Calculated properties

formula  space group  theory  unit-cell volume (5 atoms) [Å³]  volume per atom [Å³]
monoclinic Sr4Pt  P2/m  HISS  236.4  47.27